optB88-vdW run on CuZn2Ga [Pmm2] finished: cell volume (Z = 1) = 58.61 Å³
PET-OMat-S (machine-learned potential) run on hexagonal Zn₅Mg₃Co [P6̄2m, hexagonal] finished: cell volume (9 atoms) = 144.9 Å³